Computed values

According to r2SCAN+U, Cu$_2$MnO$_4$ [Imma] has a conventional cell volume (28 atoms) of 282.2 Å³.

According to DFT (PBE), Fe$_2$Ni [P-3m1] has a volume of the unit cell (3 atoms) of 34.93 Å³ and a volume per atom of 11.64 Å³.